Computed values

According to r2SCAN+rVV10, SrO2 [I4/mmm] has a bulk modulus B0 of 92 GPa.

At the r2SCAN with HSE06 band edges level, a Ce-on-Al substitution (Ce(Al)) in wurtzite AlN [No. 186] shows a number of unpaired electrons in the +1 charge state of 0.00, a number of unpaired electrons in the 0 charge state of 1 and a number of unpaired electrons in the -1 charge state of 2.

According to r²SCAN, a (001)-oriented low-temperature orthorhombic NaCN surface [No. 59] (19.4 Å thick film) has an E_vac − E_CBM of 2.55 eV.

At the r2SCAN+rVV10 level, LiUO2(AsO4)·4H2O [P4/n] shows an rms displacement of Li along c at 298 K of 0.156 Å, a u_rms of Li perpendicular to c at 298 K of 0.154 Å, an rms displacement of U along c at 298 K of 0.119 Å, a u_rms of U perpendicular to c at 298 K of 0.094 Å, an rms displacement of H along c at 298 K of 0.194 Å and a u_rms of H perpendicular to c at 298 K of 0.198 Å.

According to SevenNet-l3i5 (machine-learned potential), NiAlGe [No. 216] (uniaxial [110] strain of +0.8%) has a min. optical phonon freq. at Γ (imag. as negative) of 191.9 cm⁻¹.

At the r²SCAN level, PbSn3Se2S2 [No. 65] (remark: doubtful: the cell and its end members may not have kept one structure) shows an alloy formation enthalpy from the Cmmm parent compounds PbSn3Se4 and PbSn3S4 of 16.82 meV atom⁻¹.

At the r²SCAN level, LaRhZn11 [No. 12] shows a ρλ figure of merit along the worst transport axis of 21.5 ×10⁻¹⁶ Ω m².

According to r²SCAN, HfCo4As2 [No. 136] has an a-axis length of 7.014 Å and a cell parameter along the c axis of 3.768 Å.

At the r²SCAN level, NbRu2Cu [No. 123] shows a ⟨ε2^inter⟩ (800–2500 nm) of 43.

At the r²SCAN level, Li8Al6Ti7Nb8WO50 [No. 1] (spin polarisation off) shows a volume per atom of 11.6 Å^3/atom.

At the r2SCAN+rVV10 level, Sc5Ti6B10C6 [No. 164] shows a density of 4.24 g cm⁻³, a decomposition energy ΔEd (compound minus competing phases) of 35 meV atom⁻¹, a cohesive energy of 6.85 eV/atom and an electronic density of states at the Fermi level N(EF) of 0.27 per eV per atom.

According to r²SCAN, Gd(SeO4)Cl [C2/m] has an electric field gradient Vzz at Cl of 4.23 ×10²¹ V/m², a ηQ(Cl) of 0.59, a Cl quadrupolar coupling magnitude of 8.36 MHz and a highest Cl NQR frequency of 4.42 MHz.

According to HSE06, the (02-21) surface of Sr3CaRhO6 [R-3c] (ending in O (out of SrCaO2) over O and Sr, from the bulk band edges) has a surface ionisation energy of 5.35 eV.

At the r²SCAN level, a (0001)-oriented NiGe surface [No. 194] (half a plane of Ge termination above Ni) shows a surface energy γ of 2.02 J m-2.

At the r2SCAN+U level, Ca2FePtO6 [No. 14] shows a logarithmic volume derivative of the magnetic moment of 0.58 and a B of 172 GPa.

According to r2SCAN+rVV10, LiTlSrCl4 [No. 11] has an electric field gradient Vzz at Li of -0.045 ×10²¹ V/m², a ηQ(Li) of 0.46, a Li quadrupolar coupling magnitude of 0.043 MHz, a highest Li NQR frequency of 0.022 MHz, an electric field gradient Vzz at Tl of -6.04 ×10²¹ V/m² and a ηQ(Tl) of 0.43.